WRh₂Pd₄ (#12) was studied in r2SCAN, where its energy above the hull (EAH) equals 62 meV per atom, its cohesive energy per atom equals 5.13 eV atom⁻¹, its DOS at the Fermi level equals 0.69 per eV per atom, its unrenormalized Sommerfeld coefficient γ0 equals 11.41 mJ/(mol K²), its density equals 13.28 g/cm3 and its DFT+SOC formation energy equals -0.086 eV atom⁻¹.
In₂Se (#164) was studied in r2SCAN+rVV10, where its energy above the hull (EAH) equals 49 meV per atom, its cohesive energy per atom equals 3.05 eV atom⁻¹, its DOS at the Fermi level equals 0.29 per eV per atom, its unrenormalized Sommerfeld coefficient γ0 equals 2.07 mJ/(mol K²) and its density equals 6.41 g/cm3. In the lab, In2Se (phase not stated) shows a density of 6.17 g/cm³.
Rb₄Y₃HfS₈ (#166) was studied in r2SCAN+rVV10, where its energy above the hull (EAH) equals 35 meV per atom, its cohesive energy per atom equals 5.01 eV atom⁻¹, its DOS at the Fermi level equals 0.30 per eV per atom, its unrenormalized Sommerfeld coefficient γ0 equals 11.4 mJ/(mol K²), its density equals 4.19 g/cm3 and its DFT+SOC formation energy equals -2.035 eV atom⁻¹.
Within r2SCAN, Y₂ScMg (#99) is found to have an energy above the hull (EAH) of 53 meV per atom, a cohesive energy per atom of 3.50 eV atom⁻¹, a DOS at the Fermi level of 1.03 per eV per atom, an unrenormalized Sommerfeld coefficient γ0 of 9.72 mJ/(mol K²) and a density of 3.59 g/cm3.
La3Rh2Ir (C2/m) was studied in r2SCAN, where its energy above the hull (EAH) equals 0.0 meV per atom, its cohesive energy per atom equals 5.78 eV atom⁻¹, its DOS at the Fermi level equals 0.34 per eV per atom, its unrenormalized Sommerfeld coefficient γ0 equals 4.86 mJ/(mol K²), its density equals 9.07 g/cm3 and its DFT+SOC formation energy equals -0.795 eV atom⁻¹.
CoRh₁₄Pt (#38) was studied in r2SCAN, where its energy above the hull (EAH) equals 37 meV per atom, its cohesive energy per atom equals 5.39 eV atom⁻¹, its DOS at the Fermi level equals 1.32 per eV per atom, its unrenormalized Sommerfeld coefficient γ0 equals 49.8 mJ/(mol K²), its density equals 12.82 g/cm3 and its DFT+SOC formation energy equals 0.019 eV atom⁻¹.
Mg₂Ga₂S₅ (#164) was studied in r2SCAN+rVV10, where its constant-volume heat capacity at 50 K equals 38.7 J/(mol K), its constant-volume heat capacity at 100 K equals 102.6 J/(mol K), its constant-volume heat capacity at 200 K equals 174.6 J/(mol K), its constant-volume heat capacity at 298 K equals 198.9 J/(mol K), its constant-volume heat capacity at 600 K equals 217.8 J/(mol K) and its constant-volume heat capacity at 1000 K equals 222.3 J/(mol K).
Y5RuCu4 (P4/mmm) was studied in r2SCAN, where its energy above the hull (EAH) equals 14 meV per atom, its cohesive energy per atom equals 4.50 eV atom⁻¹, its DOS at the Fermi level equals 0.60 per eV per atom, its unrenormalized Sommerfeld coefficient γ0 equals 14.2 mJ/(mol K²) and its density equals 6.46 g/cm3.
Within r2SCAN, Ba2Zn4GaSn3 (P-4m2) is found to have an energy above the hull (EAH) of 13 meV per atom, a cohesive energy per atom of 2.71 eV atom⁻¹, a DOS at the Fermi level of 0.31 per eV per atom, an unrenormalized Sommerfeld coefficient γ0 of 7.2 mJ/(mol K²), a density of 6.48 g/cm3 and a DFT+SOC formation energy of -0.452 eV atom⁻¹.
Within r2SCAN, V6MnAl (Amm2) is found to have an energy above the hull (EAH) of 95 meV per atom, a cohesive energy per atom of 4.46 eV atom⁻¹, a DOS at the Fermi level of 0.98 per eV per atom, an unrenormalized Sommerfeld coefficient γ0 of 18.40 mJ/(mol K²) and a density of 6.09 g/cm3.
Ca₆Ni₂Ag (#71) was studied in r2SCAN, where its energy above the hull (EAH) equals 54 meV per atom, its cohesive energy per atom equals 2.82 eV atom⁻¹, its DOS at the Fermi level equals 0.67 per eV per atom, its unrenormalized Sommerfeld coefficient γ0 equals 14.22 mJ/(mol K²) and its density equals 3.05 g/cm3.
Cu3SbSe4 (I-42m) was studied in r2SCAN, where its Cp at 300 K equals 196.0 J/(mol K), its specific heat c at T = 300 K equals 0.311 kJ/(kg K) and its Cel equals 1.6 J/(mol K). Measurements on it find a heat capacity of 201 J/(mol K) (298 K).
HgSn₃SbAs (#11) was studied in r2SCAN+rVV10, where its energy above the hull (EAH) equals 69 meV per atom, its cohesive energy per atom equals 2.80 eV atom⁻¹, its DOS at the Fermi level equals 0.40 per eV per atom, its unrenormalized Sommerfeld coefficient γ0 equals 5.64 mJ/(mol K²), its density equals 7.90 g/cm3 and its DFT+SOC formation energy equals 0.025 eV atom⁻¹.
Within r2SCAN+U, Ba₃CrSb₂O₉ (#164) is found to have an energy above the hull (EAH) of 40 meV per atom, a DOS at the Fermi level of 0.08 per eV per atom, an unrenormalized Sommerfeld coefficient γ0 of 2.7 mJ/(mol K²), a density of 6.83 g/cm3 and a DFT+SOC formation energy of -2.454 eV atom⁻¹.
Cs₂RbH₃ (#164) (element: H) was studied in r2SCAN, harmonic, at constant volume, where its harmonic heat capacity CV at 298 K (r2SCAN) equals 119.4 J/(mol K).
Within r2SCAN, Sr₂IrZn (#38) is found to have an energy above the hull (EAH) of 51 meV per atom, a cohesive energy per atom of 3.34 eV atom⁻¹, a DOS at the Fermi level of 0.43 per eV per atom, an unrenormalized Sommerfeld coefficient γ0 of 4.08 mJ/(mol K²), a density of 6.46 g/cm3 and a DFT+SOC formation energy of -0.277 eV atom⁻¹.
Within r2SCAN+U, Sr₂Co(BO₃)₂ (#12) is found to have a vibrational contribution to the entropy at 50 K of 12 J/(mol K), a vibrational contribution to the entropy at 100 K of 53 J/(mol K), a vibrational contribution to the entropy at 200 K of 138 J/(mol K), a vibrational contribution to the entropy at 298 K of 206 J/(mol K), a vibrational contribution to the entropy at 600 K of 356 J/(mol K) and a vibrational contribution to the entropy at 1000 K of 485 J/(mol K).
Within r2SCAN+U, MnPdTeO₆ (#163) is found to have a vibrational contribution to the entropy at 50 K of 8.1 J/(mol K), a vibrational contribution to the entropy at 100 K of 34.2 J/(mol K), a vibrational contribution to the entropy at 200 K of 97.2 J/(mol K), a vibrational contribution to the entropy at 298 K of 154.8 J/(mol K), a vibrational contribution to the entropy at 600 K of 286.2 J/(mol K) and a vibrational contribution to the entropy at 1000 K of 395.1 J/(mol K).
MgIrZnSi (P-6m2) was studied in r2SCAN, where its energy above the hull (EAH) equals 0.0 meV per atom, its cohesive energy per atom equals 4.32 eV atom⁻¹, its DOS at the Fermi level equals 0.16 per eV per atom, its unrenormalized Sommerfeld coefficient γ0 equals 1.52 mJ/(mol K²), its density equals 8.29 g/cm3 and its DFT+SOC formation energy equals -0.561 eV atom⁻¹.
Within r2SCAN, Sr₃Ni₄In₂ (#12) is found to have an energy above the hull (EAH) of 96 meV per atom, a cohesive energy per atom of 3.37 eV atom⁻¹, a DOS at the Fermi level of 0.69 per eV per atom, an unrenormalized Sommerfeld coefficient γ0 of 14.67 mJ/(mol K²) and a density of 5.92 g/cm3.
Ca₃Ag (#62) was studied in r2SCAN, where its energy above the hull (EAH) equals 0.0 meV per atom, its cohesive energy per atom equals 2.46 eV atom⁻¹, its DOS at the Fermi level equals 0.91 per eV per atom, its unrenormalized Sommerfeld coefficient γ0 equals 8.56 mJ/(mol K²) and its density equals 2.75 g/cm3.
rock-salt KBr (#225) was studied in r2SCAN+rVV10, where its vibrational contribution to the entropy at 50 K equals 17.4 J/(mol K), its vibrational contribution to the entropy at 100 K equals 42.2 J/(mol K), its vibrational contribution to the entropy at 200 K equals 73.6 J/(mol K), its vibrational contribution to the entropy at 298 K equals 93.0 J/(mol K), its vibrational contribution to the entropy at 600 K equals 127.4 J/(mol K) and its vibrational contribution to the entropy at 1000 K equals 152.8 J/(mol K). When it is measured, the standard entropy is 97 J/(mol K) (298 K).
Within PBEsol+DMFT, NbCr₃C₄ (#42) is found to have an electronic specific heat coefficient of 9.864 mJ/(mol K²).
Within r2SCAN+rVV10, Mn₂NbSe₆ (#12) is found to have a vibrational contribution to the entropy at 50 K of 43.2 J/(mol K), a vibrational contribution to the entropy at 100 K of 122.4 J/(mol K), a vibrational contribution to the entropy at 200 K of 247.5 J/(mol K), a vibrational contribution to the entropy at 298 K of 330.3 J/(mol K), a vibrational contribution to the entropy at 600 K of 482.4 J/(mol K) and a vibrational contribution to the entropy at 1000 K of 596.7 J/(mol K).
Within PBEsol+DMFT, VGa (#63) (lattice fixed to that of TaGa) is found to have an electronic specific heat coefficient of 3.532 mJ/(mol K²).
Within r2SCAN, Ga₃SiCN₃ (#6) is found to have a vibrational contribution to the entropy at 50 K of 3.2 J/(mol K), a vibrational contribution to the entropy at 100 K of 20.8 J/(mol K), a vibrational contribution to the entropy at 200 K of 66.4 J/(mol K), a vibrational contribution to the entropy at 298 K of 112.0 J/(mol K), a vibrational contribution to the entropy at 600 K of 220.8 J/(mol K) and a vibrational contribution to the entropy at 1000 K of 315.2 J/(mol K).
NiS₂F₂ (#2) was studied in r2SCAN+rVV10, where its energy above the hull (EAH) equals 193 meV per atom, its cohesive energy per atom equals 3.74 eV atom⁻¹, its DOS at the Fermi level equals 0.16 per eV per atom, its unrenormalized Sommerfeld coefficient γ0 equals 1.85 mJ/(mol K²) and its density equals 3.64 g/cm3.
BaCaMo₂O₈ (#82) was studied in PBEsol, where its ⟨ε∞⟩ equals 3.866, its linear CTE α_avg (300 K) equals 15.25 ppm/°C, its Gruneisen gamma at 300 K equals 1.453, its heat capacity Cp at 300 K equals 235.8 J/(mol K), its entropy at 298.15 K equals 282.7 J/(mol K) and its direction-averaged n(0) equals 1.966.
Within r2SCAN, Ni₂PtSb (#123) is found to have an energy above the hull (EAH) of 101 meV per atom, a cohesive energy per atom of 4.53 eV atom⁻¹, a DOS at the Fermi level of 0.48 per eV per atom, an unrenormalized Sommerfeld coefficient γ0 of 4.56 mJ/(mol K²), a density of 12.89 g/cm3 and a DFT+SOC formation energy of -0.128 eV atom⁻¹.
Within r2SCAN, La₁₀Sn₄N₃ (#139) is found to have an energy above the hull (EAH) of 7 meV per atom, a cohesive energy per atom of 5.04 eV atom⁻¹, a DOS at the Fermi level of 0.66 per eV per atom, an unrenormalized Sommerfeld coefficient γ0 of 26.4 mJ/(mol K²), a density of 6.61 g/cm3 and a DFT+SOC formation energy of -1.120 eV atom⁻¹.
Within PBEsol+DMFT, Mn2Al (I4/mmm) is found to have an electronic specific heat coefficient of 8.967 mJ/(mol K²).
Within r2SCAN, Hf₂PdCu₃Al₂ (#115) is found to have an energy above the hull (EAH) of 16 meV per atom, a cohesive energy per atom of 4.95 eV atom⁻¹, a DOS at the Fermi level of 0.23 per eV per atom, an unrenormalized Sommerfeld coefficient γ0 of 4.24 mJ/(mol K²), a density of 9.75 g/cm3 and a DFT+SOC formation energy of -0.484 eV atom⁻¹.